First-principles data

r2SCAN+rVV10 gives HgAsP [P3m1, trigonal] an E_hull of 66 meV atom⁻¹, a cohesive energy of the solid of 2.38 eV per atom, a crystallographic density Dx of 6.80 g cm⁻³ and an E_form (SOC) of 0.087 eV per atom.

r2SCAN+SOC gives holes in Ba2HfTe2S2 [I4/mmm] (remark: The undoped crystal's own electrons and holes change the coefficient by 10 μV/K or more up to 10¹⁸ per cm³ at 300 K, up to 10¹⁹ at 600 K and up to 10²⁰ at 900 K, and the second set's often at heavier doping and lower temperature too. Those values, of which some even have their sign reversed, hang on the gap, and on giving electrons and holes the same relaxation time. r2SCAN usually makes a gap too narrow. HSE06 gives these bands a gap of 0.56 eV) a max. power factor/τ (Seebeck magnitude ≥ 100 μV/K, T = 300 K) of 4.0 ×10¹⁰ W/(m K² s).

linear response in r2SCAN predicts that the niobium platinum germanide NbPtGe [Pnma, orthorhombic] has an electron-phonon coupling constant λ of 1.08.

DFT (r2SCAN) gives intermetallic LaV2CoIr [Cmcm, orthorhombic] an average volume per atom of 17.6 Å^3/atom.

DFT (r2SCAN) gives intermetallic Mg2Rh3Sn [P-3m1, trigonal] a Rh 4d projected DOS at the Fermi level (states/eV per Rh atom) of 0.34, a Sn 5s projected DOS at the Fermi level (states/eV per Sn atom) of 0.030 and a Sn 5p projected DOS at the Fermi level (states/eV per Sn atom) of 0.13.

DFT (r2SCAN) gives the thallium silver selenide TlAgSe [Pnma, orthorhombic] an average atomic basin volume of thallium from Bader analysis of 27.4 Å³, an average atomic basin volume of silver from Bader analysis of 20.1 Å³ and an average atomic basin volume of selenium from Bader analysis of 26.8 Å³.

DFT (r2SCAN) gives CaPdP2O7 [Imma] a C44 of 55.2 GPa, a C55 of 31.4 GPa and a C66 of 23.9 GPa.

hybrid DFT (HSE06) predicts that the P_Si-B_Si complex in beta-trisilicon tetranitride (remark: some electrons of B_Si–P_Si(-4) may be the host's own; B_Si–P_Si(-4) may not be converged; some electrons of P_Si(-3) may be the host's own) has a pair binding energy for Fermi energy at the conduction band edge (energy released on pairing) of -1.34 eV.